Calculated properties

Fe2In3Zr3 (space group P-62m, no. 189) by r²SCAN → NN Zr–Fe separation 2.76 angstrom, NN Fe–In separation 2.86 angstrom
film of SrPd5(0001) [P6/mmm] on Sr3V2O8(0001) [R-3m] by r2SCAN+rVV10 with HSE06 band edges (remark: this method failed a lab check: a barrier's change between two metals on one substrate) → Schottky barrier Φn 1.70 eV, Schottky barrier Φp 3.54 eV
O5PdTe2 (space group P-42_1m, no. 113) by HSE06+D3 → theoretical minimum direct band gap 3.48 eV, mass density 5.91 g/cc, energy relative to the most stable decomposition products 93 meV/atom
amorphous Si84Mg10P6 oxide by r2SCAN+rVV10 (remark: a learned potential made the glass) → Cahill–Pohl κ_min at 300 K 1.0 W/(m·K), high-T Cahill-Watson-Pohl minimum thermal conductivity 1.2 W/(m·K), P-wave velocity VP 5.62 km s⁻¹, S-wave velocity 3.36 km s⁻¹
Ag2Ca (space group Imma, no. 74) by mBEEF → electronic DOS in a window of about ±0.2 eV centered on the Fermi energy 0.366 states/eV per atom
GePtTi (space group P4/nmm, no. 129) by GGA-PBEsol → atomic volume 18.2 Å3/atom
8H-SZn, F(S), 2b position, fractional coordinates 1/3, 2/3, 0.84 by r2SCAN with HSE06 band edges (remark: further charges may be stable) → (+1/-1) defect level above the top of the valence band 2.55 eV, (+1/-1) defect level below the bottom of the conduction band 0.84 eV
Ga2S2Se (space group I4_1md, no. 109) by r2SCAN and r2SCAN+rVV10 → highest polar LO phonon frequency 386 cm^-1
CeNb2Sb4 (space group P2_1/m, no. 11) by r2SCAN+rVV10 → magnetic moment 0.00 μB per atom
Cu2ScSr (space group P4/mmm, no. 123) by r²SCAN → Fermi-level DOS projected onto Sr 4d orbitals (per eV per Sr atom) 1.10, Fermi-level DOS projected onto Sc 3d orbitals (per eV per Sc atom) 1.21, Fermi-level DOS projected onto Cu 3d orbitals (per eV per Cu atom) 0.11
O3SrZr (space group R-3c, no. 167) by r²SCAN → average atomic basin volume of strontium from Bader analysis 16.7 Å3, average atomic basin volume of zirconium from Bader analysis 9.8 Å3, average atomic basin volume of oxygen from Bader analysis 14.4 Å3
Ag2HgSnS4 (space group I-42m), +1% uniaxial strain along [001] by vdW-DF2 → atomic volume 27.9 Å3/atom
Br6RbSe2 (space group C2/c, no. 15) by r2SCAN+rVV10 → Vzz at the Rb nucleus 2.25 ×10²¹ V/m², asymmetry parameter η of the Rb EFG tensor 0.15, modulus of the rubidium nuclear quadrupole coupling e²Qq/h 7.26 MHz, highest nuclear quadrupole resonance frequency of rubidium 3.64 MHz, Vzz at the Se nucleus -72.1 ×10²¹ V/m², asymmetry parameter η of the Se EFG tensor 0.04
Cs2AgAsBr6 (space group Fm-3m) by r2SCAN+rVV10 → average electron effective mass 0.27 m_0
Bi6O8Te (space group R-3, no. 148) by MACE-MPA-0 (machine-learned potential) → K0 30 GPa
NbPd2 (space group Immm), at 600 K by r²SCAN (remark: metallic, and in good metals electrons carry most of the heat; by r2SCAN, their part is 59 W/(m K) at 300 K; the lattice part leaves out scattering by electrons, so may be too high) → lattice thermal conductivity κL 5.8 W/(m·K), κ_lat without phonon-isotope scattering 5.9 W/(m·K), lattice thermal conductivity including grain-boundary scattering (100 nm grains) 5.0 W/(m·K), thermal diffusivity of the lattice 2.2 mm²/s, volumetric specific heat at constant volume 2.63 MJ/(m³ K), anharmonic linewidth/frequency (heat-capacity-weighted, %) 1.7
OsPa2Si2 (space group Immm, no. 71) by r²SCAN → mean net atomic charge of Pa from Bader analysis 1.29 e, mean net atomic charge of Os from Bader analysis -1.41 e, mean net atomic charge of Si from Bader analysis -0.59 e
I4Te (space group P-1, no. 2) by r2SCAN+rVV10 → average atomic basin volume of tellurium from Bader analysis 24.2 Å3, average atomic basin volume of iodine from Bader analysis 45.8 Å3
Ag12AuIn3 (space group Im-3m, no. 229) by r²SCAN → atomic volume 18.1 Å3/atom
AgZn2InTe4 (space group I-42m), at 300 K by r2SCAN+rVV10 → frequency ω at which the normalized cumulative κL reaches 50% 25 cm^-1, frequency ω at which the normalized cumulative κL reaches 90% 69 cm^-1
Cd8Te7Se (space group F-43m), holes by r2SCAN + SOC (remark: The undoped crystal's own electrons and holes change the coefficient by 10 μV/K or more up to 10¹⁸ per cm³ at 900 K, and the second set's often at heavier doping and lower temperature too. Those values hang on the gap, and on giving electrons and holes the same relaxation time. r2SCAN usually makes a gap too narrow. HSE06 gives these bands a gap of 1.12 eV) → S at carrier concentration 1e+18 cm⁻³ and T = 300 K 473 μV K⁻¹, S at carrier concentration 1e+19 cm⁻³ and T = 300 K 278 μV K⁻¹, S at carrier concentration 1e+20 cm⁻³ and T = 300 K 112 μV K⁻¹, S at carrier concentration 1e+21 cm⁻³ and T = 300 K 30 μV K⁻¹
amorphous indium-gallium-zinc-oxygen (14.3 at.% In, 14.3 at.% Ga, 14.3 at.% Zn and 57.1 at.% O), N(O), site average by HSE (remark: this method missed its lab check; a learned potential made the glass) → unrelaxed charge transition level from E_VBM, -1 → 0 in the -1 geometry 0.54 eV, -1 → 0 charge transition level below the conduction band bottom, atoms fixed in the relaxed structure of charge state -1 2.15 eV
PtRh4Sc5 (space group P4/mmm, no. 123) by r²SCAN → colour parameter L* 73, CIELAB a* 7, b* 23, chroma C* 24
P3S4Y8 (space group C2/m, no. 12) by r²SCAN → colour parameter L* 58, CIELAB a* 15, b* 5, chroma C* 16